DFT results

r2SCAN, at 300 K with vibrations gives vanadium cobalt arsenide (VCoAs) in Pnma a r2SCAN volume at 300 K including vibrational effects of 13.01 Å^3/atom.